Sr₂CdBi₂ (space group Cmc2₁) by SOGGA11 -> unit cell volume (20 atoms) 763.9 Å³
PdSe2 (space group Pa-3) by GGA-PBEsol -> unit cell volume 232.9 Å³, number of atoms in the cell 12
Ag2Cu3Al5 (space group C2/m) by PET-OMAD-S (machine-learned potential) -> unit cell volume 298.7 Å³, number of atoms in the cell 20, volume per atom 14.94 Å³
Hf₃Zr₃CN₅ (space group P2/m) by r2SCAN+rVV10 -> unit cell volume 142.7 Å³, number of formula units Z 1, volume per atom 11.89 Å³
AuAgPd2In (space group R3m) by r²SCAN -> unit cell volume (hexagonal axes) 260.4 Å³, number of atoms in the cell 15
MoNb6Pd (space group I4/mmm) by HSE -> unit cell volume 274.0 Å³, number of formula units Z 2
Ta₃VMoC₅ (space group Cm) by GGA-PBEsol -> unit cell volume 208.4 Å³, number of formula units Z 2
BaSi₂ (space group P6/mmm) by r²SCAN -> unit cell volume 75.54 Å³, number of atoms in the cell 3
LaZnGa₃ (space group I4̄m2) by LDA -> unit cell volume (10 atoms) 186.7 Å³, volume per atom 18.67 Å³
Zr₃Ti₂Pt (space group Cmmm) by GGA-PBEsol -> unit cell volume (12 atoms) 225.3 Å³, volume per atom 18.77 Å³
InGaN₂ (space group P3m1) by GGA-PBEsol -> unit cell volume (4 atoms) 53.59 Å³, volume per atom 13.40 Å³
cubic VC by LDA -> unit cell volume (8 atoms) 68.41 Å³
NiRh₆Cu (space group C2/m) by r²SCAN -> unit cell volume 210.6 Å³, number of atoms in the cell 16
YGaO₂S (space group P4mm) by vdW-DF3-opt2 -> unit cell volume (Z = 1) 77.35 Å³
Hg2STe (space group P3m1) by GGA-PBE -> unit cell volume 128.7 Å³, number of formula units Z 1
MgTiNiCu (space group F-43m) by SCAN -> unit cell volume (16 atoms) 218.9 Å³
La6AsP2Sb3 (space group C2/m) by rev-vdW-DF2 -> unit cell volume 754.7 Å³, number of atoms in the cell 24
BaMoS₃ (space group P6₃/mmc) by CHGNet 0.3.0 (machine-learned potential) (remark: doubtful: it relaxed to a cell whose proportions differ from the given one's by over 8%) -> unit cell volume 230.9 Å³, number of atoms in the cell 10
SnSiO4 (space group P-3m1) by LDA -> unit cell volume 259.0 Å³, number of formula units Z 2
chalcopyrite CdSnAs₂ by GGA-PBEsol -> unit cell volume (Z = 4) 448.3 Å³
La₂TiScO₆ (space group R3̄) by SevenNet-l3i5 (machine-learned potential) -> unit cell volume (hexagonal axes) 389.9 Å³, number of formula units Z 3
Mg2Cd3HgS6 (space group P3m1) by LDA -> unit cell volume 285.7 Å³, number of formula units Z 1
Hf₂WO₇ (space group P2₁/c) by r2SCAN+rVV10 -> unit cell volume (40 atoms) 487.6 Å³
Kr (space group Pm3̄n) by r2SCAN+D3(BJ) -> unit cell volume (8 atoms) 395.2 Å³, volume per atom 49.40 Å³